BaCa2Sb2 (space group P-3m1, No. 164); PBEsol+D3(BJ); unit-cell volume (Z = 1): 179.3 Å³
CaPbGa2O5 (space group Cm); MACE-MPA-0+D3(BJ) (machine-learned potential); unit-cell volume: 473.6 Å³; number of atoms in the cell: 36; volume per atom: 13.16 Å³
Al2CS (space group I-42d, No. 122); PET-OMAD-S (machine-learned potential); unit-cell volume (16 atoms): 243.0 Å³
CaAgO2 (space group P4/mmm, No. 123); HSE; unit-cell volume (Z = 1): 53.96 Å³
cassiterite (tin dioxide); GGA-PBE; unit-cell volume: 75.51 Å³; number of atoms in the cell: 6; volume per atom: 12.59 Å³
TaV (space group Cmcm, No. 63); r²SCAN; unit-cell volume (Z = 12): 380.2 Å³; volume per atom: 15.84 Å³
NaCaLuH6 (space group P-6, No. 174); PET-OMat-S (machine-learned potential); unit-cell volume (9 atoms): 98.05 Å³
Zr2VW (space group R-3m, No. 166); r²SCAN; unit-cell volume (hexagonal axes, Z = 3): 226.8 Å³; volume per atom: 18.90 Å³
CsAlS2 (space group C2/c); r²SCAN; unit-cell volume (16 atoms): 500.1 Å³
AsSeBr (space group P2_1/m, No. 11); LDA; unit-cell volume: 150.1 Å³; number of formula units Z: 2; volume per atom: 25.02 Å³
Li3H3P2 (space group Pm, No. 6); r²SCAN; unit-cell volume: 116.3 Å³; number of atoms in the cell: 8
cotunnite-type calcium hydride; rVV10; unit-cell volume (Z = 4): 140.9 Å³
LiAu3Ga4S8 (space group Pmc2_1, No. 26); r²SCANh; unit-cell volume (32 atoms): 704.6 Å³
Lu3AgO6 (space group P2/m, No. 10); GGA-PBEsol; unit-cell volume (10 atoms): 126.9 Å³
Ta4GaTe4S4 (space group F-43m, No. 216); r²SCAN; unit-cell volume: 1293 Å³; number of formula units Z: 4; volume per atom: 24.86 Å³
MgCd3OTe3 (space group Pm); MACE-MPA-0 (machine-learned potential); unit-cell volume (8 atoms): 237.8 Å³
Mg2InAsN4 (space group Pmn2_1, No. 31); HSE; unit-cell volume: 203.2 Å³; number of atoms in the cell: 16
Ag2GaSe2I (space group Cc, No. 9); r²SCAN+rVV10; unit-cell volume: 665.0 Å³; number of atoms in the cell: 24; volume per atom: 27.71 Å³
BaBiCuF7 (space group Pna2_1, No. 33); r²SCAN; unit-cell volume (40 atoms): 581.6 Å³
B2 WMo; MS2; unit-cell volume: 31.06 Å³; number of formula units Z: 1; volume per atom: 15.53 Å³
La7Ni3 (space group P6_3mc, No. 186); GGA-PBE; unit-cell volume: 573.6 Å³; number of formula units Z: 2
Al2NP (space group P3m1, No. 156); r²SCAN; unit-cell volume (Z = 1): 59.75 Å³
TiSiO4 (titanium orthosilicate) (space group Cmmm, No. 65); PET-OMat-S (machine-learned potential); unit-cell volume: 112.3 Å³; number of formula units Z: 2
B20 RuGe (space group P213); GGA-PBEsol; unit-cell volume: 112.6 Å³; number of atoms in the cell: 8; volume per atom: 14.08 Å³
Fe4CoNiPd2Al8 (space group P4/mmm, No. 123); r²SCAN+rVV10; unit-cell volume: 199.4 Å³; number of formula units Z: 1
β-cristobalite-type germanium dioxide (space group I-42d, No. 122); r²SCAN+D3(BJ)-ATM; unit-cell volume: 188.5 Å³; number of formula units Z: 4; volume per atom: 15.71 Å³
VCrGaC (space group P-3m1, No. 164); PET-OMat-S (machine-learned potential); unit-cell volume: 92.79 Å³; number of atoms in the cell: 8
Cd6S4SeTe (space group P3m1, No. 156); Stillinger-Weber (force field); unit-cell volume: 319.9 Å³; number of formula units Z: 1; volume per atom: 26.66 Å³
BaSr2Ag (space group Pnma, No. 62); r²SCAN; unit-cell volume (16 atoms): 728.3 Å³
α-gallium nitride; RPBE; unit-cell volume (4 atoms): 48.86 Å³
Mg2Zn2SeTe3 (space group P-4m2); HSE; unit-cell volume: 237.4 Å³; number of formula units Z: 1
AgAlPt3O8 (space group R3m); MACE-MPA-0+D3(BJ) (machine-learned potential); unit-cell volume (hexagonal axes): 461.4 Å³; number of formula units Z: 3